DFT results

crystal & space group & theory & result \\
\hline
rosiaite-type calcium metaantimonate & - & r²SCAN+rVV10 & lowest optical vibration at Γ 140 cm⁻¹; highest vibration at Γ, with the longitudinal shift 713 cm⁻¹ \\
Cl$_{12}$Cs$_3$Ge$_3$Sc & R3m & r²SCAN+rVV10 & lowest optical vibration at Γ 27 cm⁻¹; highest vibration at Γ, with the longitudinal shift 330 cm⁻¹; mean frequency of the polar vibrations 76 cm⁻¹ \\
mercury(II) thiocyanate & C2/m & r²SCAN+D4 & lowest optical vibration at Γ 30 cm⁻¹; highest vibration at Γ, with the longitudinal shift 2170 cm⁻¹ \\
Cs2Te3 & Cmc21 & r²SCAN+rVV10 & lowest optical vibration at Γ 27 cm⁻¹; highest vibration at Γ, with the longitudinal shift 167 cm⁻¹; mean frequency of the polar vibrations 65 cm⁻¹ \\
Co$_3$Ni$_2$Rh & P-62m & r²SCAN+rVV10 & lowest optical vibration at Γ 160 cm⁻¹; highest vibration at Γ, without the longitudinal shift 296 cm⁻¹ \\
defect chalcopyrite zinc gallium telluride & I-4 & r²SCAN+rVV10 & lowest optical vibration at Γ 61 cm⁻¹; highest vibration at Γ, with the longitudinal shift 226 cm⁻¹; polar coupling factor 1/ε∞ − 1/ε0 0.0241 \\
ISbSr$_2$ & R-3m & r²SCAN+rVV10 & lowest optical vibration at Γ 56 cm⁻¹; highest vibration at Γ, with the longitudinal shift 171 cm⁻¹ \\
orthorhombic silicon phosphide & - & r²SCAN+rVV10 & lowest optical vibration at Γ 30 cm⁻¹; highest vibration at Γ, with the longitudinal shift 553 cm⁻¹ \\